1. cubic Y3RbF10 (Fm-3m): HSE06 calculated least direct gap 9.31 eV, calculated band gap with spin-orbit coupling 9.31 eV
2. orthorhombic Ga2Na2GeSe6 (Fdd2): HSE06 calculated least direct gap 2.85 eV, calculated band gap with spin-orbit coupling 2.81 eV
3. CdGa2Br6 (C2/c): HSE06 calculated least direct gap 3.72 eV, calculated band gap with spin-orbit coupling 3.64 eV
4. orthorhombic ZnLa2O4 (P2_12_12_1), spin-unpolarized: r²SCAN+rVV10 calculated least direct gap 3.47 eV